Simulation summary

K2Zn3S4 (Ibam) by r2SCAN+rVV10 -> total magnetic moment per atom 0.00 μB per atom
BeS (beryllium sulphide) (P63mc) by r²SCAN -> total magnetic moment per atom 0.00 μB per atom